DFT results

| Formula | Space group | Functional | Result |
|---|---|---|---|
| hexagonal MnFeP | P-62m | r2SCAN | modulus of elasticity in shear 111 GPa; E 278 GPa; Poisson's ratio ν 0.26; ρ_calc 6.83 g/cm³; bulk modulus of elasticity 189 GPa; universal anisotropy index A^U 0.19 |
| Cu6ZnAl intermetallic | P-6m2 | r2SCAN | modulus of elasticity in shear 54.7 GPa; E 146 GPa; Poisson's ratio ν 0.34; ρ_calc 8.21 g/cm³; bulk modulus of elasticity 151 GPa; universal anisotropy index A^U 0.42 |
| Ta8Mo | I4/mmm | r2SCAN | modulus of elasticity in shear 70.8 GPa; E 191 GPa; Poisson's ratio ν 0.35; ρ_calc 16.1 g/cm³; bulk modulus of elasticity 210 GPa; universal anisotropy index A^U 0.01 |
| TiTa5Ir2 intermetallic | P-4m2 | r2SCAN | modulus of elasticity in shear 125 GPa; E 321 GPa; Poisson's ratio ν 0.28; ρ_calc 16.6 g/cm³; bulk modulus of elasticity 247 GPa; universal anisotropy index A^U 0.42 |
| scandium indium selenide Sc2InSe4 | Cmcm | r2SCAN | modulus of elasticity in shear 29.2 GPa; E 75.0 GPa; Poisson's ratio ν 0.29; ρ_calc 5.19 g/cm³; bulk modulus of elasticity 58.3 GPa; universal anisotropy index A^U 0.87 |
| Fr2ZnO2 | I4/mmm | r²SCAN+rVV10 | modulus of elasticity in shear 9 GPa; E 24 GPa |
| MgZrNi2Bi2 intermetallic | I-42d | r2SCAN | modulus of elasticity in shear 57.2 GPa; E 144 GPa; Poisson's ratio ν 0.25; ρ_calc 8.99 g/cm³; bulk modulus of elasticity 97.7 GPa; universal anisotropy index A^U 0.05 |
| neodymium silver germanide NdAg2Ge2 | I4/mmm | r2SCAN | modulus of elasticity in shear 47.8 GPa; E 122 GPa; Poisson's ratio ν 0.28; ρ_calc 8.27 g/cm³; bulk modulus of elasticity 91.0 GPa; universal anisotropy index A^U 0.14 |
| B2 LuMg | Pm-3m | r2SCAN | modulus of elasticity in shear 29.8 GPa; E 74.0 GPa; Poisson's ratio ν 0.24; ρ_calc 6.44 g/cm³; bulk modulus of elasticity 47.7 GPa; universal anisotropy index A^U 3.2 |
| calcium yttrium carbide Ca3Y2C10 | C2/m | r2SCAN | modulus of elasticity in shear 38 GPa; E 98 GPa |
| calcium molybdenum oxide Ca3MoO6 | R-3 | r2SCAN | modulus of elasticity in shear 51.5 GPa; E 135 GPa; Poisson's ratio ν 0.31; ρ_calc 3.76 g/cm³; bulk modulus of elasticity 117 GPa; universal anisotropy index A^U 0.27 |
| CaHf(AsO4)2 | C2/m | r2SCAN | modulus of elasticity in shear 41.5 GPa; E 102 GPa; Poisson's ratio ν 0.23; ρ_calc 4.90 g/cm³; bulk modulus of elasticity 51.8 GPa; universal anisotropy index A^U 1.4 |
| Ga8Al intermetallic | P-1 | r2SCAN | modulus of elasticity in shear 19.0 GPa; E 51.6 GPa; Poisson's ratio ν 0.36; ρ_calc 5.96 g/cm³; bulk modulus of elasticity 59.8 GPa; universal anisotropy index A^U 2.1 |
| ordered SnTe0.25Se0.75 | Pm | r²SCAN+rVV10 | modulus of elasticity in shear 18.9 GPa; E 46.6 GPa; Poisson's ratio ν 0.23; ρ_calc 6.10 g/cm³; bulk modulus of elasticity 27.8 GPa; universal anisotropy index A^U 1.5 |
| MgGaON | Pca21 | r2SCAN | modulus of elasticity in shear 73.7 GPa; E 191 GPa; Poisson's ratio ν 0.29; ρ_calc 4.39 g/cm³; bulk modulus of elasticity 154 GPa; universal anisotropy index A^U 0.09 |
| palladium telluride Pd5Te | C2/m | r2SCAN | modulus of elasticity in shear 36 GPa; E 100 GPa |
| Ba3O2(PO4) | Cm | r2SCAN | modulus of elasticity in shear 16.5 GPa; E 44.4 GPa; Poisson's ratio ν 0.35; ρ_calc 4.68 g/cm³; bulk modulus of elasticity 47.0 GPa; universal anisotropy index A^U 1.9 |
| scandium nickel silicide Sc3Ni11Si4 | P63/mmc | r2SCAN | modulus of elasticity in shear 77.3 GPa; E 203 GPa; Poisson's ratio ν 0.31; ρ_calc 6.68 g/cm³; bulk modulus of elasticity 177 GPa; universal anisotropy index A^U 0.05 |
| Ba2H3I | P-3m1 | r2SCAN | modulus of elasticity in shear 16.9 GPa; E 42.5 GPa; Poisson's ratio ν 0.26; ρ_calc 4.71 g/cm³; bulk modulus of elasticity 29.2 GPa; universal anisotropy index A^U 1.4 |
| Hf2Pt3 | I4/mmm | r2SCAN | modulus of elasticity in shear 69.2 GPa; E 186 GPa; Poisson's ratio ν 0.35; ρ_calc 17.8 g/cm³; bulk modulus of elasticity 201 GPa; universal anisotropy index A^U 0.84 |
| CaAg4P2 | Cmmm | r2SCAN | modulus of elasticity in shear 28.6 GPa; E 77.3 GPa; Poisson's ratio ν 0.35; ρ_calc 6.89 g/cm³; bulk modulus of elasticity 86.5 GPa; universal anisotropy index A^U 0.15 |
| magnesium ruthenium boride MgRuB | Fddd | r2SCAN | modulus of elasticity in shear 63.6 GPa; E 169 GPa; Poisson's ratio ν 0.33; ρ_calc 5.78 g/cm³; bulk modulus of elasticity 168 GPa; universal anisotropy index A^U 0.97 |
| thorium silicide Th5Si3 | P63/mcm | r2SCAN | modulus of elasticity in shear 44 GPa; E 112 GPa |
| ScSn2 intermetallic | Cmcm | r2SCAN | modulus of elasticity in shear 41 GPa; E 102 GPa |